Calculated properties

[HSEsol] Mn₂O₄Zn [#141]: calculated electronic band gap = 3.0 eV [observed: band gap = 1.7 eV (spinel, p-type)]